## cubic TiN(100) on cubic NbO(100)
r2SCAN+rVV10 results
work of separation W_sep: 4.14 J/m2
minimum distance across the interface d_min: 2.16 Å
Φ(film) − Φ(substrate): -0.581 eV

## Zn(0001) on Ta-ended Ta2N(10−11) (ε-Fe2N structure)
r2SCAN+rVV10 results
work of separation W_sep: 3.19 J/m2
adhesion energy Wad (capped at twice the metal's surface energy): 1.15 J/m2
contact angle θ: 0 deg
interlayer distance at the interface: 1.67 Å

## tetragonal MgSb₂O₆(100) on tetragonal BaTiO₃(100), lattice match 2
r2SCAN+rVV10 results
work of separation W_sep: 1.32 J/m2
minimum distance across the interface d_min: 1.91 Å
dipole potential step across the interface: 1.15 eV

## cubic Al(100) on cubic BN(110)
r2SCAN+rVV10 results
remark: this method failed a lab check: work of separation
work of separation W_sep: 1.27 J/m2

## tetragonal Pt₂Si(112) on orthorhombic ZrGe₂(021)
r2SCAN+rVV10 results
work of separation W_sep: 2.31 J/m2
minimum distance across the interface d_min: 2.40 Å
Φ(film) − Φ(substrate): 0.65 eV

## cubic LiF(100) on cubic Ge(100)
r2SCAN+rVV10 results
work of separation W_sep: 0.329 J/m2
minimum distance across the interface d_min: 2.67 Å
dipole potential step across the interface: -1.17 eV

## P42/mnm RuO2(100) on Pm-3m ScPt3(110), fit 2
r2SCAN+rVV10 results
work of separation W_sep: 2.59 J/m2
minimum distance across the interface d_min: 2.02 Å
Φ(film) − Φ(substrate): 2.10 eV

## Fm-3m Pb(111) on P-3m1 SrZn2P2(0001)
r2SCAN+rVV10 results
remark: this method failed a lab check: work of separation
work of separation W_sep: 0.71 J/m2

## cubic LaZn(111) on rhombohedral NaRhO₂(0001)
r2SCAN+rVV10 results
remark: this method failed a lab check: work of separation
work of separation W_sep: 1.37 J/m2

## R-3 Zn2SiO4(21-31) on R-3m GeSb2Te4(0001)
r2SCAN+rVV10 results
work of separation W_sep: 0.451 J/m2
minimum distance across the interface d_min: 2.66 Å
dipole potential step across the interface: 1.04 eV

## TiSi₂(010) [Fddd] on hexagonal SrCuAs(0001)
r2SCAN+rVV10 results
remark: this method failed a lab check: work of separation
work of separation W_sep: 1.10 J/m2

## P63/mmc Ru(10-10) on P6/mmm YSi2(10-10), fit 3
r2SCAN+rVV10 results
work of separation W_sep: 4.23 J/m2
minimum distance across the interface d_min: 2.35 Å
Φ(film) − Φ(substrate): 0.292 eV